DFT results

Zr$_2$Hf$_2$CoIrSi$_4$ (#21) was studied in PBEsol+DMFT, where its linear specific heat coefficient γ equals 25.35 mJ/(mol K²).
Within r2SCAN+rVV10, Sr$_8$Bi$_5$Se (#82) is found to have an energy above the ground-state hull of 24 meV atom⁻¹, an E$_{coh}$ of 3.49 eV/atom, a D(E$_F$) of 0.51 per eV per atom, a Sommerfeld constant without mass enhancement of 16.8 mJ/(mol K²), a density ρ of 6.06 g/cm3 and a ΔH$_f$ (incl. SOC) of -1.280 eV/atom.